Calculated properties

Q: What does optB88-vdW give for the potassium niobium oxide KNbO3 [Amm2, #38]?
A: The unit cell volume is 132.8 Å³ and the number of formula units Z is 2.

Task: estimate the DFT-LDA result for ordered CdSe0.75Te0.25 [P3m1, #156].
Answer: cell volume V (8 atoms) 230.6 Å³

Task: estimate the DFT (r2SCAN) result for intermetallic SrIn3Sn [Cmcm, #63].
Answer: volume of the unit cell (Z = 4) 605.2 Å³

Q: What does PET-OMAD-S (machine-learned potential) give for ScIn2Te2S2 [Cm]?
A: The unit cell volume (Z = 2) is 364.4 Å³.

Task: estimate the DFT (PBEsol) result for the yttrium nickel silicide YNiSi [P-6m2, #187].
Answer: unit cell volume 52.05 Å³ and number of formula units Z 1

Task: estimate the r2SCAN+rVV10 result for Co3In2P4 [P21/m].
Answer: unit cell volume (Z = 2) 280.1 Å³ and volume per atom 15.56 Å³

Q: What does DFT (PBE) give for the tin antimonide SnSb [I4mm, #107]?
A: The cell volume (4 atoms) is 124.3 Å³.

Task: estimate the HSE06+D3 result for SbPOF8 [P2_1/c, #14].
Answer: cell volume V 670.6 Å³, number of atoms in the cell 44 and volume per atom 15.24 Å³

Task: estimate the DFT (r2SCAN) result for ScInSiGeO7 [P1, #1].
Answer: cell volume V 135.2 Å³, number of atoms in the cell 11 and volume per atom 12.29 Å³

Q: What does r2SCAN+rVV10 give for intermetallic Ca2YAu3 [Cmmm, #65]?
A: The unit cell volume is 274.3 Å³ and the number of atoms in the cell is 12.

Q: What does DFT (PBEsol) give for W2MoO9 [Cmmm]?
A: The volume of the conventional unit cell is 360.5 Å³, the number of atoms in the cell is 24 and the volume per atom is 15.02 Å³.

Task: estimate the PET-OMat-S (machine-learned potential) result for the titanium germanide TiGe2 [I4/mmm, #139].
Answer: conventional cell volume (6 atoms) 98.66 Å³

Q: What does DFT (r2SCAN) give for the yttrium silver palladium oxide YAg3PdO4 [P-1, #2]?
A: The unit cell volume (18 atoms) is 267.8 Å³.

Q: What does DFT (PBEsol) give for intermetallic TiZn2Ga [P4/mmm, #123]?
A: The unit cell volume (Z = 1) is 57.56 Å³ and the volume per atom is 14.39 Å³.

Task: estimate the DFT (r2SCAN) result for Na4MgSi2Se6 [C2].
Answer: unit cell volume 609.5 Å³ and number of atoms in the cell 26

Task: estimate the SCAN result for LaCuP [P63/mmc].
Answer: cell volume V (6 atoms) 118.8 Å³